Calculated properties

r2SCAN shifted to the HSE06 gap with spin–orbit coupling gives I$_6$Mg$_2$Sr [No. 12] an onset of direct absorption at 1 per μm of 4.14 eV, a calculated onset above band gap of 0.13 eV, an onset of direct absorption at 10 per μm of 4.97 eV, a direct absorption at 589 nm of 0.00 per μm and an efficiency of an ideal solar cell 0.5 μm thick by direct absorption of 0.0 %.

r2SCAN shifted to the HSE06 gap predicts that ILi$_7$N$_2$ [No. 160] has an onset of direct absorption at 1 per μm of 3.03 eV, a calculated onset above band gap of 0.15 eV, an onset of direct absorption at 10 per μm of 3.79 eV, a direct absorption at 589 nm of 0.00 per μm and an efficiency of an ideal solar cell 0.5 μm thick by direct absorption of 3.9 %.

r2SCAN+rVV10 shifted to the HSE06 gap gives C₁₈H₁₅AgN₄O₄ [P1̄] an onset of direct absorption at 1 per μm of 4.33 eV, a calculated onset above band gap of 0.07 eV, an onset of direct absorption at 10 per μm of 4.92 eV, a direct absorption at 589 nm of 0.00 per μm and an efficiency of an ideal solar cell 0.5 μm thick by direct absorption of 0.0 %.

r2SCAN shifted to the HSE06 gap gives TiNb(PO4)3 [R3c] an onset of direct absorption at 1 per μm of 4.63 eV, a calculated onset above band gap of 0.09 eV, an onset of direct absorption at 10 per μm of 4.82 eV, a direct absorption at 589 nm of 0.00 per μm and an efficiency of an ideal solar cell 0.5 μm thick by direct absorption of 0.0 %.

r2SCAN+rVV10 shifted to the HSE06 gap gives C$_5$H$_3$Cl$_2$HgI$_2$N [No. 15] an onset of direct absorption at 1 per μm of 3.62 eV, a calculated onset above band gap of 0.48 eV, an onset of direct absorption at 10 per μm of 3.96 eV, a direct absorption at 589 nm of 0.00 per μm and an efficiency of an ideal solar cell 0.5 μm thick by direct absorption of 0.8 %.

r2SCAN shifted to the HSE06 gap predicts that BaF$_8$La$_2$ [No. 12] has an onset of direct absorption at 1 per μm of 9.43 eV, a calculated onset above band gap of 0.04 eV, an onset of direct absorption at 10 per μm of 9.60 eV, a direct absorption at 589 nm of 0.00 per μm and an efficiency of an ideal solar cell 0.5 μm thick by direct absorption of 0.0 %.

r2SCAN+rVV10 shifted to the HSE06 gap gives Cl$_2$ILu [No. 12] an onset of direct absorption at 1 per μm of 4.95 eV, a calculated onset above band gap of 0.31 eV, an onset of direct absorption at 10 per μm of 5.02 eV, a direct absorption at 589 nm of 0.00 per μm and an efficiency of an ideal solar cell 0.5 μm thick by direct absorption of 0.0 %.

r2SCAN+rVV10 shifted to the HSE06 gap gives sulphur dioxide [No. 41] an onset of direct absorption at 1 per μm of 4.87 eV, a calculated onset above band gap of 0.78 eV, an onset of direct absorption at 10 per μm of 5.03 eV, a direct absorption at 589 nm of 0.00 per μm and an efficiency of an ideal solar cell 0.5 μm thick by direct absorption of 0.0 %.

r2SCAN+U shifted to the HSE06 gap predicts that KLiUBr6 [P-31c] has an onset of direct absorption at 1 per μm of 3.15 eV, a calculated onset above band gap of 0.01 eV, an onset of direct absorption at 10 per μm of 4.05 eV, a direct absorption at 589 nm of 0.00 per μm and an efficiency of an ideal solar cell 0.5 μm thick by direct absorption of 0.7 %.

r2SCAN shifted to the HSE06 gap gives sodium hexafluoroindate [No. 148] an onset of direct absorption at 1 per μm of 7.75 eV, a calculated onset above band gap of 0.17 eV, an onset of direct absorption at 10 per μm of 8.09 eV, a direct absorption at 589 nm of 0.00 per μm and an efficiency of an ideal solar cell 0.5 μm thick by direct absorption of 0.0 %.

r2SCAN+U shifted to the HSE06 gap gives BaBrFeO$_2$ [No. 12] an onset of direct absorption at 1 per μm of 3.51 eV, a calculated onset above band gap of 0.00 eV, an onset of direct absorption at 10 per μm of 3.77 eV, a direct absorption at 589 nm of 0.00 per μm and an efficiency of an ideal solar cell 0.5 μm thick by direct absorption of 1.1 %.

r2SCAN+rVV10 shifted to the HSE06 gap predicts that C$_8$H$_7$N$_5$O$_2$ [No. 2] has an onset of direct absorption at 1 per μm of 3.38 eV, a calculated onset above band gap of 0.04 eV, an onset of direct absorption at 10 per μm of 3.59 eV, a direct absorption at 589 nm of 0.00 per μm and an efficiency of an ideal solar cell 0.5 μm thick by direct absorption of 1.8 %.

r2SCAN shifted to the HSE06 gap with spin–orbit coupling gives CaCl$_6$TlY [No. 163] an onset of direct absorption at 1 per μm of 5.19 eV, a calculated onset above band gap of 0.09 eV, an onset of direct absorption at 10 per μm of 5.45 eV, a direct absorption at 589 nm of 0.00 per μm and an efficiency of an ideal solar cell 0.5 μm thick by direct absorption of 0.0 %.

r2SCAN+U+rVV10 shifted to the HSE06 gap gives FeCl3 [P312] an onset of direct absorption at 1 per μm of 2.97 eV, a calculated onset above band gap of 0.12 eV, an onset of direct absorption at 10 per μm of 3.11 eV, a direct absorption at 589 nm of 0.00 per μm and an efficiency of an ideal solar cell 0.5 μm thick by direct absorption of 4.8 %.

r2SCAN shifted to the HSE06 gap gives dibarium trisilicate [No. 14] an onset of direct absorption at 1 per μm of 6.93 eV, a calculated onset above band gap of 0.63 eV, an onset of direct absorption at 10 per μm of 7.81 eV, a direct absorption at 589 nm of 0.00 per μm and an efficiency of an ideal solar cell 0.5 μm thick by direct absorption of 0.0 %.

r2SCAN shifted to the HSE06 gap gives B$_2$NdO$_6$Rb$_3$ [No. 164] (remark: 4f levels left out) an onset of direct absorption at 1 per μm of 5.52 eV, a calculated onset above band gap of 1.14 eV, an onset of direct absorption at 10 per μm of 6.60 eV, a direct absorption at 589 nm of 0.00 per μm and an efficiency of an ideal solar cell 0.5 μm thick by direct absorption of 0.0 %.

r2SCAN+U shifted to the HSE06 gap gives lead cobalt tungstate [No. 12] an onset of direct absorption at 1 per μm of 3.47 eV, a calculated onset above band gap of 0.53 eV, an onset of direct absorption at 10 per μm of 3.75 eV, a direct absorption at 589 nm of 0.00 per μm and an efficiency of an ideal solar cell 0.5 μm thick by direct absorption of 1.4 %.

r2SCAN shifted to the HSE06 gap predicts that NbO$_8$Te$_2$Y [No. 64] has an onset of direct absorption at 1 per μm of 4.47 eV, a calculated onset above band gap of 0.46 eV, an onset of direct absorption at 10 per μm of 4.91 eV, a direct absorption at 589 nm of 0.00 per μm and an efficiency of an ideal solar cell 0.5 μm thick by direct absorption of 0.0 %.

r2SCAN+rVV10 shifted to the HSE06 gap gives C12H12NaO12Yb [C2221] an onset of direct absorption at 1 per μm of 3.88 eV, a calculated onset above band gap of 0.32 eV, an onset of direct absorption at 10 per μm of 6.72 eV, a direct absorption at 589 nm of 0.00 per μm and an efficiency of an ideal solar cell 0.5 μm thick by direct absorption of 0.1 %.

r2SCAN shifted to the HSE06 gap predicts that Na$_3$AsSO$_3$·7H$_2$O [No. 4] has an onset of direct absorption at 1 per μm of 5.42 eV, a calculated onset above band gap of 0.32 eV, an onset of direct absorption at 10 per μm of 6.60 eV, a direct absorption at 589 nm of 0.00 per μm and an efficiency of an ideal solar cell 0.5 μm thick by direct absorption of 0.0 %.

r2SCAN shifted to the HSE06 gap gives La3SbO7 [P-1] an onset of direct absorption at 1 per μm of 5.12 eV, a calculated onset above band gap of 0.31 eV, an onset of direct absorption at 10 per μm of 5.46 eV, a direct absorption at 589 nm of 0.00 per μm and an efficiency of an ideal solar cell 0.5 μm thick by direct absorption of 0.0 %.

r2SCAN shifted to the HSE06 gap predicts that Co$_3$(C$_4$O$_4$)$_2$(OH)$_2$ [No. 12] has an onset of direct absorption at 1 per μm of 3.27 eV, a calculated onset above band gap of 0.01 eV, an onset of direct absorption at 10 per μm of 4.36 eV, a direct absorption at 589 nm of 0.00 per μm and an efficiency of an ideal solar cell 0.5 μm thick by direct absorption of 2.4 %.

r2SCAN shifted to the HSE06 gap predicts that AgAs$_3$H$_2$O$_9$ [No. 2] has an onset of direct absorption at 1 per μm of 3.31 eV, a calculated onset above band gap of 0.56 eV, an onset of direct absorption at 10 per μm of 5.52 eV, a direct absorption at 589 nm of 0.00 per μm and an efficiency of an ideal solar cell 0.5 μm thick by direct absorption of 2.7 %.

r2SCAN shifted to the HSE06 gap predicts that ordered SrHf$_{0.75}$Ti$_{0.25}$O$_3$ [No. 2] has an onset of direct absorption at 1 per μm of 4.63 eV, a calculated onset above band gap of 0.30 eV, an onset of direct absorption at 10 per μm of 5.05 eV, a direct absorption at 589 nm of 0.00 per μm and an efficiency of an ideal solar cell 0.5 μm thick by direct absorption of 0.0 %.

r2SCAN shifted to the HSE06 gap predicts that Li5YO4 [P2/m] has an onset of direct absorption at 1 per μm of 6.35 eV, a calculated onset above band gap of 0.41 eV, an onset of direct absorption at 10 per μm of 7.09 eV, a direct absorption at 589 nm of 0.00 per μm and an efficiency of an ideal solar cell 0.5 μm thick by direct absorption of 0.0 %.

r2SCAN shifted to the HSE06 gap gives Ge$_2$O$_6$Ti [No. 15] an onset of direct absorption at 1 per μm of 5.33 eV, a calculated onset above band gap of 0.20 eV, an onset of direct absorption at 10 per μm of 5.43 eV, a direct absorption at 589 nm of 0.00 per μm and an efficiency of an ideal solar cell 0.5 μm thick by direct absorption of 0.0 %.

r2SCAN shifted to the HSE06 gap gives RbNbF6 [R-3] an onset of direct absorption at 1 per μm of 7.68 eV, a calculated onset above band gap of 0.06 eV, an onset of direct absorption at 10 per μm of 7.90 eV, a direct absorption at 589 nm of 0.00 per μm and an efficiency of an ideal solar cell 0.5 μm thick by direct absorption of 0.0 %.

r2SCAN shifted to the HSE06 gap gives ZrSb(PO4)3 [R3c] an onset of direct absorption at 1 per μm of 5.09 eV, a calculated onset above band gap of 0.69 eV, an onset of direct absorption at 10 per μm of 6.76 eV, a direct absorption at 589 nm of 0.00 per μm and an efficiency of an ideal solar cell 0.5 μm thick by direct absorption of 0.0 %.

r2SCAN shifted to the HSE06 gap predicts that CuH$_4$KNa$_2$ [No. 82] has an onset of direct absorption at 1 per μm of 3.01 eV, a calculated onset above band gap of 0.46 eV, an onset of direct absorption at 10 per μm of 3.65 eV, a direct absorption at 589 nm of 0.00 per μm and an efficiency of an ideal solar cell 0.5 μm thick by direct absorption of 3.6 %.

r2SCAN+rVV10 shifted to the HSE06 gap predicts that BeTe$_4$Zn$_3$ [No. 121] has an onset of direct absorption at 1 per μm of 2.85 eV, a calculated onset above band gap of 0.07 eV, an onset of direct absorption at 10 per μm of 3.54 eV, a direct absorption at 589 nm of 0.00 per μm and an efficiency of an ideal solar cell 0.5 μm thick by direct absorption of 6.0 %.

r2SCAN shifted to the HSE06 gap predicts that AgF$_4$H$_3$ [No. 167] has an onset of direct absorption at 1 per μm of 5.78 eV, a calculated onset above band gap of 1.03 eV, an onset of direct absorption at 10 per μm of 8.87 eV, a direct absorption at 589 nm of 0.00 per μm and an efficiency of an ideal solar cell 0.5 μm thick by direct absorption of 0.0 %.

r2SCAN+rVV10 shifted to the HSE06 gap gives Cl$_6$CsPbY [No. 149] an onset of direct absorption at 1 per μm of 5.64 eV, a calculated onset above band gap of 0.08 eV, an onset of direct absorption at 10 per μm of 5.69 eV, a direct absorption at 589 nm of 0.00 per μm and an efficiency of an ideal solar cell 0.5 μm thick by direct absorption of 0.0 %.